Crystal  Symmetry  Theory  Volume of the conventional unit cell [Å³]  Number of formula units Z
LaBaF₄  P4/mmm  r2SCAN meta-GGA  111.4  1